DFT results

Crystal & Symmetry & Case & Functional & Remark & Formation energy (EF = Eg/2) [eV] \\
\hline
Li2CN2 & I4/mmm & Na on Li's site, in the growth that favours it most & r2SCAN with HSE06 band edges & - & 0.52 \\
NaSn2(PO4)3 & R-3c, No. 167 & Vac_Na, in the growth that favours it most & r2SCAN with HSE06 band edges & - & 0.31 \\
2H-tungsten disulfide & - & Co_i, in the growth that favours it most & r2SCAN+rVV10 with HSE06 band edges & - & 1.52 \\
WMoSe4 & P-3m1 & Se vacancy, site 2d at 1/3 2/3 0.44, in the growth that favours it most & r2SCAN+rVV10 with HSE06 band edges & - & 2.15 \\
orthopyroxene magnesium metagermanate & - & Cl_O, site 8c at 0.03 0.69 0.49, in the growth that favours it most & r2SCAN with HSE06 band edges & - & 0.88 \\
Ge7Si9 & Pm, No. 6 & Al_Ge, site 1a at 0.63 0 0.63, in the growth that favours it most & r2SCAN with HSE06 band edges & - & 0.27 \\
Ca2ZnN2 & I4/mmm, No. 139 & N_i, in the growth that favours it most & r2SCAN with HSE06 band edges & - & 2.86 \\
Cd3ZnTe4 & P-43m, No. 215 & Te_Cd, in the growth that favours it most & r2SCAN+rVV10 with HSE06 band edges & further charges may be stable & 1.53 \\
CdCON2H4Cl2 & P-1, No. 2 & Vac_Cl, site 2i at 0.29 0.5 0.68, in equilibrium with the phases into which the crystal would decompose & r2SCAN+rVV10 with HSE06 band edges & - & 1.19 \\
Ca3SiO & Imma, No. 74 & O_i, in the growth that favours it most & r2SCAN with HSE06 band edges & further charges may be stable & 1.92 \\
AgCu2TaSe4 & P-42m, No. 111 & Cu_Ag, in the growth that favours it most & r2SCAN+rVV10 with HSE06 band edges & - & 0.12 \\
pyrochlore lutetium stannate & - & Zr_Lu, in the growth that favours it most & r2SCAN with HSE06 band edges & - & 0.08 \\